DFT results

RbCuO (I4/mmm)
functional: PBEsol
unit cell volume (Z = 8): 514.0 Å³

CMoNZr (P4/mmm)
functional: r2SCAN
unit cell volume (4 atoms): 45.26 Å³

NaSnCl₃ (sodium trichlorostannate) (Pm)
functional: r2SCAN
unit cell volume (5 atoms): 163.2 Å³

NaCuPdBr6 (R3)
functional: r2SCAN+rVV10
unit cell volume (hexagonal axes): 680.1 Å³
number of formula units Z: 3

AgCuGaInSe₄ (I4̄)
functional: SOGGA
unit cell volume (Z = 2): 382.7 Å³

CuS2Cl6 (P-1)
functional: r2SCAN+rVV10
unit cell volume (9 atoms): 213.3 Å³
volume per atom: 23.70 Å³

MgC₂ (magnesium dicarbide) (I4/mmm)
functional: PBEsol
unit cell volume: 71.92 Å³
number of atoms in the cell: 6

U3Si (I4/mcm)
functional: vdW-DF-cx
unit cell volume: 299.2 Å³
number of formula units Z: 4

lithium holmium scandium telluride Li₄Ho₃ScTe₈ (P3̄m1)
functional: r2SCAN+rVV10
unit cell volume (Z = 1): 437.3 Å³

In₄S₄SeTe (C2/m)
functional: PET-MAD-S 1.6 (machine-learned potential)
unit cell volume: 518.6 Å³
number of formula units Z: 2
volume per atom: 25.93 Å³

Al₂Au₂SSe₃ (P1)
functional: PBEsol
unit cell volume: 165.5 Å³
number of formula units Z: 1

As₂Se₃ (diarsenic triselenide) (C2/m)
functional: r2SCAN+D4
unit cell volume: 487.8 Å³
number of atoms in the cell: 20

rubidium cesium gold phosphide RbCsAu₄P₂ (I4̄m2)
functional: TM
unit cell volume: 500.8 Å³
number of atoms in the cell: 16

thallium tungsten oxide Tl₄WO₅ (I4)
functional: PBEsol
unit cell volume: 353.1 Å³
number of formula units Z: 2

CrMoNi8 (P4/m)
functional: r2SCAN
unit cell volume (Z = 1): 109.1 Å³

Fe₂H₄O₉Si₂ (P1)
functional: r2SCAN+U
unit cell volume (Z = 1): 174.9 Å³